{"formula": "BiInI2Br4", "sg": "P1", "case": "sheet, 3 layers", "xc": "rVV10", "energy of cleavage [J/m^2]": 0.25}
{"formula": "rock-salt BaTe", "sg": "Fm-3m", "case": "pressurized to 2 GPa", "xc": "PBEsol", "Hill-averaged Poisson ratio": 0.294, "polycrystalline P-wave velocity [km/s]": 3.473, "isotropic aggregate VS [km/s]": 1.875, "Debye characteristic temperature from elastic data [K]": 182.7}
{"formula": "Li5Cr2H13", "sg": "C2/m", "xc": "PET-OMat, harmonic (on a structure that the potential relaxed and DFT didn't)", "lowest Γ-point optical phonon frequency from a machine-learned potential (negative if imaginary) [1/cm]": 108, "maximum phonon frequency at Γ from a machine-learned interatomic potential (no NAC) [1/cm]": 1651, "MLIP-predicted frequency of the softest cell-doubling mode (negative for an unstable mode) [1/cm]": 63, "largest imaginary phonon frequency from a machine-learning potential (given as negative, 0 if none) [1/cm]": 0, "highest phonon wavenumber calculated with a machine-learning force field [1/cm]": 1651, "average vibrational frequency calculated with a machine-learned force field [1/cm]": 755}
{"formula": "ordered TaSe1.5S1.5", "sg": "Pm", "xc": "vdW-DF3-opt2", "magnetic moment per atom [μB/atom]": 0.00}
{"formula": "Hg2UO4", "sg": "P2/m", "xc": "HSE06", "calculated lowest direct bandgap [eV]": 3.06}
{"formula": "CSi2", "sg": "P3m1", "xc": "PBEsol", "minimum optical phonon frequency ω_min at the Γ point (imaginary modes negative) [1/cm]": 117.2}
{"formula": "Cs2LiScCl6", "sg": "Fm-3m", "xc": "r2SCAN+rVV10", "mass density [g/cc]": 3.35, "formation energy with respect to competing phases [meV/atom]": -21, "cohesive energy (E_coh) [eV/atom]": 3.99}
{"formula": "KGeTe", "sg": "Cmcm", "xc": "r2SCAN", "optical transmission window width above the lowest-energy plasmon [eV]": 0.00, "width of the hyperbolic energy window [eV]": 0.72, "chroma C*": 5, "lightness index L*": 54, "a*": -4, "CIE b*": 4}
{"formula": "L12 TiRh3", "xc": "r2SCAN", "ρ(300 K) [micro-ohm cm]": 12.0}
{"formula": "TaNbC", "sg": "P3m1", "xc": "PBEsol", "minimum optical phonon frequency ω_min at the Γ point (imaginary modes negative) [1/cm]": 148.2}
{"formula": "Y(OH)2F", "sg": "Pmmn", "xc": "r2SCAN+rVV10", "V/N [Å^3/atom]": 9.8}
{"formula": "K2Hf(BO3)2", "sg": "P2_1/m", "xc": "HSE06", "calculated lowest direct bandgap [eV]": 5.97, "calculated energy gap including spin-orbit interaction [eV]": 5.97}